First-principles data

1. KAlS2 (C2): WC CBM effective mass 0.37 m_0